First-principles data

We ran vdW-DF-cx on HgAg₂SiTe₄ [I4̄2m, No. 121] and found that its volume of the unit cell is 494.2 Å³ and its number of formula units Z is 2.
We ran r2SCAN on Ta2W5 [C2/m] and found that its volume of the unit cell is 229.6 Å³ and its number of formula units Z is 2.
When orthoferrite FeYbO₃ [Pnma, No. 62] is calculated with LDA, the volume of the unit cell (Z = 4) is 192.0 Å³.
We ran PBEsol on ScInGa2Se6 [Imm2] and found that its volume of the unit cell (Z = 4) is 984.1 Å³.
When ZnRh₃Ca₂ [R3̄m, No. 166] is calculated with PET-OMat-S (machine-learned potential), the volume of the unit cell (hexagonal axes, Z = 3) is 327.2 Å³.
When NiCo₅Te₈ [F4̄3m, No. 216] is calculated with r2SCAN, the volume of the unit cell (56 atoms) is 1164 Å³.
When AlGa₂P₃ [Cc, No. 9] is calculated with PBEsol+D3, the volume of the unit cell is 487.2 Å³ and the number of atoms in the cell is 24.
We ran PET-OMat-S (machine-learned potential) on SnGe2 [P3m1] and found that its volume of the unit cell is 168.4 Å³, its number of atoms in the cell is 6 and its volume per atom is 28.06 Å³.
When MgSb₂ [Amm2, No. 38] is calculated with LDA, the volume of the unit cell (Z = 4) is 306.4 Å³ and the volume per atom is 25.54 Å³.
We ran r2SCAN on MgLuNO [P4/mmm, No. 123] and found that its volume of the unit cell (4 atoms) is 47.48 Å³ and its volume per atom is 11.87 Å³.
We ran r2SCAN on Zn₄Au₃CuSr₂ [P4̄m2, No. 115] and found that its volume of the unit cell (Z = 1) is 206.6 Å³.
When Al₂InScO₆ [P3̄m1, No. 164] is calculated with LDA, the volume of the unit cell (10 atoms) is 103.6 Å³.
We ran r2SCAN on CsSrInCl6 [P312] and found that its volume of the unit cell (9 atoms) is 335.3 Å³.
We ran r2SCAN+U on V₃Fe₂CuO₁₂ [P1̄, No. 2] and found that its volume of the unit cell is 465.8 Å³, its number of formula units Z is 2 and its volume per atom is 12.94 Å³.
When KGeP [R3m, No. 160] is calculated with r2SCAN+rVV10, the volume of the unit cell (hexagonal axes) is 223.6 Å³ and the number of atoms in the cell is 9.
We ran PET-OMat-S (machine-learned potential) on Al₂Ta [P6₄22, No. 181] and found that its volume of the unit cell (Z = 3) is 151.3 Å³ and its volume per atom is 16.81 Å³.
When Ca4ZnSe5 [R-3m] is calculated with MACE-MPA-0 (machine-learned potential), the volume of the unit cell (hexagonal axes, 30 atoms) is 754.0 Å³.
When Tl2Ga2Se3S [C2/c] is calculated with r2SCAN, the volume of the unit cell is 1788 Å³, the number of formula units Z is 8 and the volume per atom is 27.94 Å³.
We ran vdW-DF3-opt2 on Heusler TiRu₂Si and found that its volume of the unit cell is 212.5 Å³ and its number of atoms in the cell is 16.
We ran PET-OMAD-S (machine-learned potential) on Al₂NiCu [Fm3̄m, No. 225] and found that its volume of the unit cell is 195.7 Å³ and its number of atoms in the cell is 16.
We ran r2SCAN on Zr6In2N [Fm-3m] and found that its volume of the unit cell is 730.4 Å³ and its number of formula units Z is 4.
When Co₁₀Rh₃Ir₃ [C2, No. 5] is calculated with r2SCAN, the volume of the unit cell is 397.6 Å³ and the number of formula units Z is 2.
When InMgCuTe₃ [I4̄2d, No. 122] is calculated with HSE06, the volume of the unit cell is 1518 Å³ and the number of formula units Z is 8.
We ran PET-OMat-S (machine-learned potential) on PdPtMn₂ [Pmmm, No. 47] (remark: doubtful: it relaxed to a cell whose proportions differ from the given one's by over 8%) and found that its volume of the unit cell is 60.40 Å³ and its number of formula units Z is 1.
When NbMn₃Na₂O₈ [R3̄m, No. 166] is calculated with PBEsol (remark: not the ground state), the volume of the unit cell (hexagonal axes) is 492.8 Å³ and the number of atoms in the cell is 42.
We ran PBE on H4MnO2BrCl [Cm] and found that its volume of the unit cell is 272.9 Å³, its number of atoms in the cell is 18 and its volume per atom is 15.16 Å³.
We ran rev-vdW-DF2 on P [Pmna, No. 53] and found that its volume of the unit cell (4 atoms) is 74.62 Å³.
We ran r2SCAN+rVV10 on Ga₂RhCo₂ [I4/mmm, No. 139] and found that its volume of the unit cell (Z = 2) is 124.0 Å³.
We ran r2SCAN+rVV10 on Bi₂Ni [C2/m, No. 12] and found that its volume of the unit cell (Z = 4) is 281.2 Å³.
When GeSi3 [P-4m2] is calculated with r2SCAN+rVV10, the volume of the unit cell is 82.40 Å³ and the number of formula units Z is 1.
When Sc₃PO₂ [C2/c, No. 15] is calculated with PBEsol, the volume of the unit cell (Z = 4) is 318.7 Å³.
When In₃O₄ [P1, No. 1] is calculated with r2SCAN, the volume of the unit cell is 195.0 Å³, the number of atoms in the cell is 14 and the volume per atom is 13.93 Å³.